DFT results

r2SCAN gives half-Heusler ZrRhSb(100) surface an E_surf of 1.8 J m⁻².

r2SCAN predicts that monoclinic ordered TiGe0.75Si0.25 (P2_1/m, #11) (600 K) has a cubic anharmonic force as a percentage of the harmonic force at classical thermal displacements of 19, a percentage of the inverse lifetime of heat-carrying phonons due to four-phonon collisions of 6 and a Wigner coherence term as a percentage of total κ_L of 7.

r2SCAN with spin–orbit coupling predicts that conduction-band electrons in cubic Zr3SnO8 (P-43m, #215) has a highest power factor normalised by the relaxation time at 300 K of 17 ×10¹⁰ W/(m K² s), a highest power factor normalised by the relaxation time at 600 K of 38 ×10¹⁰ W/(m K² s) and a highest power factor normalised by the relaxation time at 900 K of 40 ×10¹⁰ W/(m K² s).

r2SCAN+rVV10 predicts that amorphous Hf51Ti49 oxide (remark: a learned potential made the glass; this method failed its lab check; its conductivities tend to be low) has a thermal conductivity at 600 K from Allen-Feldman theory of 1.10 W/m·K.